monoclinic intermetallic CuAu₂ (C2/m)
functional: DFT-r2SCAN
mean Cu Bader volume: 11.1 Å³
mean Au Bader volume: 17.8 Å³

tetragonal Sr₂Ta₂O₅N (P4/mmm)
functional: DFT-r2SCAN
D(E_F): 0.18 per eV per atom

monoclinic ordered CuGa₀.₅Al₀.₅SeS (111̄) surface (C2), Cu termination above Se, from the bulk band edges
functional: DFT-HSE06
CBM depth below vacuum: 3.75 eV

hexagonal barium indium antimonide (BaIn₂Sb₂) (P6₃/mmc)
functional: r2SCAN+rVV10
ε_2^inter(3 eV): 22
ε_2^inter(5 eV): 7.4